formula; space group; method; volume of the unit cell (40 atoms) [Å³]
InGa3AlP3As2; C222, orthorhombic; HSE; 892.9